Computed values

formula, symmetry, functional, result
MgSr2P2, "Cmc21, No. 36", LDA, unit cell volume (20 atoms) 510.6 Å³; volume per atom 25.53 Å³
Sr2C3, "Pnnm, No. 58", PBEsol+D3(BJ), unit cell volume (10 atoms) 190.5 Å³